Computed values

Within r2SCAN shifted to the HSE06 gap, Hf2Ni2InSb [I-42d] is found to have a theoretical absorption onset relative to the band gap of 0.30 eV, a threshold energy for direct absorption of 10 per micrometer of 1.32 eV, an absorption coefficient at 589 nm from direct transitions of 45 per μm and an ideal solar conversion efficiency of a 0.5 micron thick PV cell without phonon-assisted absorption of 10.2 %.

Within HSE06, orthorhombic CrVO4 is found to have an optical dielectric constant of 4.61, a n of 2.15, a n_max − n_min of 0.071, a normal-incidence reflectance below the band gap of 0.133 and an electronic dipole polarizability of 9.01 Å³ per formula unit.

Within r2SCAN, ScRuZn [I4mm] is found to have a CIE L* of 73, a redness (a*) of 7, a CIELAB b* of -2 and a CIELAB chroma C* of 7.

MnRh6Ir [P4/mmm] was studied in r2SCAN+SOC, where its magnetocrystalline anisotropy constant equals 1.06 MJ/m³ and its E_MAE equals 0.73 meV per magnetic atom.

Within r2SCAN+U, Ag2MnO2(PO4) [C2/m] is found to have an Ag 4d projected DOS at the Fermi level (states/eV per Ag atom) of 0.39, a Mn 3d projected DOS at the Fermi level (states/eV per Mn atom) of 0.091, a P 3p projected DOS at the Fermi level (states/eV per P atom) of 0.008 and an O 2p projected DOS at the Fermi level (states/eV per O atom) of 0.16.

Within r2SCAN+U, KLiCeI5 [C2/c] is found to have a theoretical smallest valence-to-conduction band separation at the same k-point of 2.10 eV and a theoretical band gap including spin-orbit coupling of 2.04 eV.

Pnma PbCl2(001) on Pnma MoO3(100) was studied in r2SCAN+rVV10, where its work of separation W_sep equals 0.22 J/m2, its shortest distance across the interface equals 2.91 Å and its interfacial dipole equals 0.04 eV.

Nb7Ni [R-3m] (uniaxial [11-20] strain of -0.5%) was studied in r2SCAN, where its electronic density of states near the Fermi level (within about 0.4 eV) equals 0.946 states/eV per atom, its E_strained − E_unstrained equals 0.163 meV per atom and its σ (uniaxial, tension positive) equals -0.623 GPa.

Ba2Pt3IrO12 [C2/m] was studied in HSE06, where its theoretical band gap in one spin channel equals 1.27 eV.

Within MACE-MPA-0 (machine-learned potential), HfZrNi4 [F-43m] is found to have a lowest zone-center optical phonon frequency (negative if imaginary) of 87.33 cm⁻¹.

Within HSE06+SOC, Sr5Bi2Te2S6 [P-3m1] is found to have a S (undoped, 300 K) of -555 μV K⁻¹, a S (undoped, 600 K) of -332 μV K⁻¹ and a S (undoped, 900 K) of -244 μV K⁻¹.

Ti2Zn2In [P4/m] was studied in r2SCAN+rVV10, where its shear modulus G equals 54 GPa and its elastic modulus (E) equals 138 GPa.

Within r2SCAN, CaAg4Al4 [I4/m] is found to have a formation energy of -0.1 eV per atom.

(NH4)2TiF6 [P-3m1] was studied in r2SCAN+rVV10, where its pressure derivative of the band gap equals 2.1 meV/GPa, its theoretical hydrostatic deformation potential of the gap (dE_g/dlnV) equals -0.06 eV, its theoretical dE_g^dir/d ln V equals -0.12 eV and its K equals 29.8 GPa.

Cu3Au5 [P4/mmm] was studied in r2SCAN, where its average volume per atom equals 15 Å³ per atom.

Sc2S3 [R-3m] was studied in r2SCAN+rVV10, where its basal-plane hole effective mass equals 1.2 mₑ and its mh* along c equals 0.48 mₑ.